Simulation summary

We ran DFT-r2SCAN on Y3Co3Si7 in Amm2 and found that its energy of the highest-frequency phonon mode is 54 meV. When trigonal BaSr2RuSb2O6 in P3m1 (+2% biaxial strain in the (0001) plane) is calculated with DFT-r2SCAN, the DOS near EF (about ±0.4 eV) is 0.309 states/eV per atom, the E(ε) − E(0) is 7.429 meV per atom and the mean biaxial stress (tension positive) is 3.750 GPa. We ran DFT-PBEsol on neutral interstitial Zn (Zn_i) in monoclinic Zn3SbI3 in Pm (28-atom cell, from the pure elements) and found that its E_f is 1.48 eV. We ran r²SCAN+U on tetragonal Cs2UBr5Cl in I4mm and found that its hull distance is 2 meV per atom and its mass per unit volume is 4.48 g/cm^3. When Hf2InAlC in P4/mmm is calculated with PET-OMAD-S (machine-learned potential), the V/N is 16.5 Å^3/atom. When orthorhombic Ni5Cu3 in Cmmm is calculated with r²SCAN+rVV10, the formation energy is 0.06 eV per atom. We ran DFT-r2SCAN on BaMoO4 in P21/m and found that its elastic constant C46 is 0.2 GPa. We ran r²SCAN+U on tetragonal FeRu2O6 in P42/mnm and found that its formation energy is -1.36 eV per atom. When trigonal MgNi2Bi in P3 is calculated with r²SCAN+rVV10, the mass per unit volume is 8.46 g/cm^3, the energy relative to competing phases is 32 meV per atom, the cohesive energy (E_coh) is 3.67 eV per atom and the density of states at the Fermi level is 0.62 per eV per atom. We ran DFT-r2SCAN on hexagonal Ta2RhGa3 in P63/mmc and found that its EFG tensor eigenvalue Vzz for Ga is -5.70 ×10²¹ V/m², its asymmetry parameter η of the Ga EFG tensor is 0.60, its Ga quadrupolar coupling constant CQ (absolute value) is 23.6 MHz and its highest zero-field quadrupole resonance frequency of the Ga nuclei is 12.5 MHz. When Li on Ca's site in CaGeO3 in I41/a (site 8c at 0 0 0) is calculated with r²SCAN with HSE06 band edges, the zero-phonon line (ZPL) for electron capture at q = 0 is 3.05 eV, the lattice relaxation energy for electron capture by the 0 charge state is 1.22 eV, the average phonon energy ⟨ħω⟩ for electron trapping at a defect of charge 0 is 54 meV, the S (Huang–Rhys, lower bound) for e⁻ capture at q = 0 is 22.3, the classical energy barrier to non-radiative electron capture by the defect in charge state 0 is 0.69 eV and the emission maximum assuming radiative electron capture by a center of charge 0 is 1.83 eV. When trigonal ordered HgS0.75Se0.25 in P3m1 is calculated with DFT-r2SCAN, the cell parameter a is 4.235 Å and the c-axis length is 27.73 Å.